At the PET-MAD-S 1.6 (machine-learned potential) level, Zr2SiPb (Pmn21) shows a cell volume V (8 atoms) of 170.3 Å³.

According to WC, Al₂Te₂Se (I4₁md, No. 109) has a cell volume V (Z = 4) of 692.5 Å³ and a volume per atom of 34.63 Å³.

According to DFT (PBEsol), CSi₅ (P-3m1, No. 164) has a cell volume V (12 atoms) of 212.7 Å³ and a volume per atom of 17.72 Å³.

According to PET-MAD-S 1.6 (machine-learned potential), Pd8SbP2 (C2/m) has a cell volume V of 339.0 Å³ and a number of formula units Z of 2.

According to HSE06 hybrid DFT, RbZn₂SbTe (I4mm, No. 107) has a cell volume V of 305.5 Å³, a number of formula units Z of 2 and a volume per atom of 30.55 Å³.

At the LAK level, InGeO3 (P-31m) shows a cell volume V (10 atoms) of 149.7 Å³.

According to r2SCAN meta-GGA, Os2Si3 (P-4c2) has a cell volume V of 280.4 Å³ and a number of atoms in the cell of 20.

At the r2SCAN meta-GGA level, TiTaMo₂ (Fm-3m, No. 225) shows a cell volume V of 259.8 Å³, a number of formula units Z of 4 and a volume per atom of 16.24 Å³.